Simulation summary

r²SCAN+rVV10 predicts that monoclinic As₂Na₈Se (C2/m) has a hole mass (along b) of 0.34 m_e, a hole mass (along c) of 3.1 m_e and a hole mass (normal to the bc plane) of 8.4 m_e.
DFT-r2SCAN gives tetragonal Al₂CTe (I4̄2d) a hole mass (in the ab plane) of 0.84 m_e and a hole mass (along c) of 0.65 m_e.